We ran HSE06 + spin-orbit coupling on mobile holes (h⁺) in Cu3YS3 (space group P-31m, No. 162) and found that its highest power factor normalised by the relaxation time at 300 K is 13 ×10¹⁰ W/(m K² s), its highest power factor normalised by the relaxation time at 600 K is 36 ×10¹⁰ W/(m K² s) and its highest power factor normalised by the relaxation time at 900 K is 57 ×10¹⁰ W/(m K² s). When electron carriers in PdSeO4 (space group C2/c, No. 15) is calculated with HSE06 + spin-orbit coupling, the highest power factor normalised by the relaxation time at 300 K is 19 ×10¹⁰ W/(m K² s), the highest power factor normalised by the relaxation time at 600 K is 27 ×10¹⁰ W/(m K² s) and the highest power factor normalised by the relaxation time at 900 K is 29 ×10¹⁰ W/(m K² s). When electron carriers in Cu2Bi2O2SeS (space group P4mm, No. 99) is calculated with HSE06 + spin-orbit coupling, the highest power factor normalised by the relaxation time at 300 K is 7.3 ×10¹⁰ W/(m K² s), the highest power factor normalised by the relaxation time at 600 K is 25 ×10¹⁰ W/(m K² s) and the highest power factor normalised by the relaxation time at 900 K is 47 ×10¹⁰ W/(m K² s). We ran r²SCAN + spin-orbit coupling on electron carriers in YB2C2 (space group P4/mbm, No. 127) (remark: The undoped crystal's own electrons and holes change the coefficient by 10 μV/K or more up to 10²⁰ per cm³ at 300 K, up to 10²¹ at 600 K and up to 10²¹ at 900 K, and the second set's often at heavier doping and lower temperature too. Those values hang on the overlap, and on giving electrons and holes the same relaxation time. r2SCAN can close a real gap. HSE06 gives these bands no gap) and found that its highest power factor normalised by the relaxation time at 300 K is 1.2 ×10¹⁰ W/(m K² s), its highest power factor normalised by the relaxation time at 600 K is 5.1 ×10¹⁰ W/(m K² s) and its highest power factor normalised by the relaxation time at 900 K is 9.9 ×10¹⁰ W/(m K² s). We ran r²SCAN + spin-orbit coupling on electron carriers in Ga2Ca5As6 (space group Pbam, No. 55) (remark: The undoped crystal's own electrons and holes change the coefficient by 10 μV/K or more up to 10¹⁹ per cm³ at 600 K and up to 10¹⁹ at 900 K, and the second set's often at heavier doping and lower temperature too. Those values hang on the gap, and on giving electrons and holes the same relaxation time. r2SCAN usually makes a gap too narrow. HSE06 gives these bands a gap of 0.69 eV) and found that its highest power factor normalised by the relaxation time at 300 K is 8.0 ×10¹⁰ W/(m K² s), its highest power factor normalised by the relaxation time at 600 K is 17 ×10¹⁰ W/(m K² s) and its highest power factor normalised by the relaxation time at 900 K is 23 ×10¹⁰ W/(m K² s). When mobile holes (h⁺) in C8H16Au2N8Zn (space group C2/m, No. 12) is calculated with r²SCAN + spin-orbit coupling, the highest power factor normalised by the relaxation time at 300 K is 27 ×10¹⁰ W/(m K² s), the highest power factor normalised by the relaxation time at 600 K is 39 ×10¹⁰ W/(m K² s) and the highest power factor normalised by the relaxation time at 900 K is 45 ×10¹⁰ W/(m K² s). We ran r²SCAN + spin-orbit coupling on electron carriers in Al2Ca4Si2O11 (space group C2, No. 5) and found that its highest power factor normalised by the relaxation time at 300 K is 2.9 ×10¹⁰ W/(m K² s), its highest power factor normalised by the relaxation time at 600 K is 8.3 ×10¹⁰ W/(m K² s) and its highest power factor normalised by the relaxation time at 900 K is 18 ×10¹⁰ W/(m K² s). When electrons in CaMgNiH4 (space group P213) is calculated with r²SCAN + spin-orbit coupling, the highest power factor normalised by the relaxation time at 300 K is 25 ×10¹⁰ W/(m K² s), the highest power factor normalised by the relaxation time at 600 K is 44 ×10¹⁰ W/(m K² s) and the highest power factor normalised by the relaxation time at 900 K is 50 ×10¹⁰ W/(m K² s).